DFT results

Formula, Space group, Functional, Ratio of absorption cross-section to particle volume for a small sphere suspended in water at wavelengths of 400 to 700 nm [μm²/μm³], Ratio of absorption cross-section to particle volume for a small sphere suspended in water at wavelengths of 700 to 1350 nm [μm²/μm³]
Rh₅CuZn₆, #71, r²SCAN, 19, 6.5
Y₈SiSe₄S₃, #166, r²SCAN, 32, 12
Pd₂As, #36, r²SCAN, 18, 4.4
Ta₄NiGe, #124, r²SCAN, 11, 3.9